First-principles data

Formula; Space group; Method; Cell volume per atom [Å3/atom]
Al3RhO6; R3; r2SCAN meta-GGA; 9.0